DFT results

HoCr$_{4}$Al$_{8}$(100) surface (No. 139)
functional: RPBE
remark: on the Al side of (100), next to Cr
barrier to splitting adsorbed H2 in RPBE: 0.05 eV
transition-state energy for splitting H2 in RPBE: -0.27 eV